Calculated properties

LiCu$_{2}$Zn$_{3}$ in P$\bar{3}$m1 | PET-OMAD, quasi-harmonic to first order, on a structure that the potential relaxed and DFT didn't | mean linear thermal expansivity at room temperature calculated with a machine-learned force field (MLFF) 22.3 ppm/K | axial thermal expansivity along a at room temperature using a machine-learned force field 23.4 ppm/K | α$_{b}$ (300 K, MLIP) 23.4 ppm/K | MLIP-predicted c-axis CTE at room temperature 20.1 ppm/K
Na$_{2}$Ge$_{2}$O$_{5}$ (sodium digermanate) in P2$_{1}$/c | r2SCAN | mass per unit volume 3.55 g/cm^3 | signed distance to the hull of all other phases (positive above) 17 meV/atom | cohesive energy 4.58 eV per atom
GdCu$_{6}$O$_{8}$Cl in Fm$\bar{3}$m | r2SCAN | V$_{avg}$ (vs. Li, lower cutoff 1.5 V) 2.30 V | capacity for lithium uptake on discharge to 1.5 V 535 mAh/g | volumetric change when discharged against lithium to a 1.5 V cut-off 52 % | maximum relative contribution of copper reduction to the capacity 100 %
Lu$_{10}$MgMn$_{12}$C$_{18}$ in I$\bar{4}$3m, double counting: fixed, kelvin: 600 | PBEsol+DMFT at 600 K with a fixed double counting | spectral weight on magnetic ions normalised to the total at the poorer edge of the DMFT energy gap, assigned 0 if there is no gap or a broad band sets it 0.0 % | average long-lived magnetic moment of the Mn atoms from DMFT 0.3 μB